Computed values

(001) monoclinic FeMn3B4 surface (#6), Fe-terminated, with B beneath by r2SCAN → work function 3.62 eV
La2GeNbN5 (Cmc21) by HSE06 → calculated least direct gap 1.73 eV, calculated band gap with spin-orbit coupling 1.43 eV
hexagonal Ru3Mo (#194) by vdW-DF3-opt1 → density of states within about 0.2 eV of the Fermi level 0.939 states/eV per atom
Sr2Ga3 (Fdd2), (100) surface, 7.8 Å film by r2SCAN → work function 2.53 eV
tetragonal Zn3PtPd12 (#123) by r2SCAN → volume 14.6 Å³ per atom
rhombohedral CsBrF6 (#166) by HSE06 (remark: doubtful: two programs disagree under PBEsol) → lowest optical phonon at the zone centre (negative if imaginary) 13.23 cm⁻¹
2H-AlN, Sc_Al-C_N by HSE06 → metastable transition level above valence band (+3/+2) 0.60 eV, metastable transition level below conduction band (+3/+2) 5.00 eV, metastable transition level above valence band (+2/+1) 0.39 eV, metastable transition level below conduction band (+2/+1) 5.21 eV, metastable transition level above valence band (+1/0) 0.50 eV, metastable transition level below conduction band (+1/0) 5.10 eV
Na2CoSnO4 (P2/m), Bi substituting for Sn, 1 in 4 by PBEsol → net spin moment of the cell 13 μB, largest spin moment on one atom 2.616 μB
74.2ZrO2·12.4Al2O3·13.5TiO2 glass by r2SCAN+rVV10 (remark: a learned potential made the glass) → harmonic heat capacity (500 K) 0.621 J/(g K), harmonic heat capacity (600 K) 0.645 J/(g K)
monoclinic AuCuNa4P2 (#12) by r2SCAN+SOC → valence spin splitting 0.00 meV, valence spin splitting coefficient α 0.00 eV Å, conduction spin splitting 0.00 meV, conduction spin splitting coefficient α 0.00 eV Å
CuAuSn (I4/mmm) by AM05 → density of states within about 0.2 eV of the Fermi level 0.293 states/eV per atom
orthorhombic Y2BaO4 (#63) by PBEsol → shear modulus (Hill average) 57.70 GPa, Young's modulus (Hill average) 149.8 GPa, Poisson's ratio (Hill average) 0.298, longitudinal speed of sound in a polycrystal 5.868 km/s, transverse speed of sound in a polycrystal 3.148 km/s [lab value: Y2BaO4 (orthorhombic, Pnma): Young's modulus = 108 GPa]